Simulation summary

Q: What does r2SCAN+rVV10 give for Ca2VN3 in C2/c?
A: The cell volume V is 663.8 Å³, the number of formula units Z is 8 and the volume per atom is 13.83 Å³.

Task: estimate the r2SCAN+D3(BJ) result for Ba2CuZn in R3m.
Answer: volume of the conventional unit cell (hexagonal axes) 441.1 Å³ and number of formula units Z 3

Q: What does GGA-PBEsol give for ordered PbSe0.25Te0.75 in Cmmm?
A: The volume of the conventional unit cell is 512.9 Å³ and the number of atoms in the cell is 16.

Q: What does GFN1-xTB (tight binding) give for C3Si in P-4m2?
A: The volume of the unit cell (4 atoms) is 32.83 Å³ and the volume per atom is 8.207 Å³.

Task: estimate the AM05 result for KLu2NbO6 in R3.
Answer: conventional cell volume (hexagonal axes, Z = 3) 420.9 Å³

Task: estimate the AM05 result for Pb2MgMoO6 in I4/m.
Answer: cell volume 250.8 Å³ and number of atoms in the cell 20

Task: estimate the GGA-PBEsol result for titanite-type CaSi2O5 in C2/c.
Answer: unit cell volume 321.8 Å³ and number of atoms in the cell 32

Q: What does DFT-LDA give for L12 lanthanum tristannide in Pm-3m?
A: The cell volume is 102.9 Å³, the number of atoms in the cell is 4 and the volume per atom is 25.73 Å³.

Task: estimate the GGA-PBEsol result for Pb6SSeTe4 in Cm.
Answer: volume of the conventional unit cell 749.2 Å³ and number of atoms in the cell 24

Q: What does r2SCAN+D4 give for Ag3Hg2In3Te2Se6 in P1?
A: The cell volume V (Z = 1) is 470.5 Å³ and the volume per atom is 29.41 Å³.

Task: estimate the GGA-PBEsol result for In2Ga4Sb5P in Cm.
Answer: unit-cell volume (24 atoms) 691.2 Å³

Task: estimate the vdW-DF-cx result for Hf8GeTe7Se32 in C2/m.
Answer: volume of the unit cell (96 atoms) 2468 Å³